{"compound": "K4Ce3ScS8", "space_group": "R-3m", "method": "r2SCAN+rVV10", "μ0M [T]": 0.027}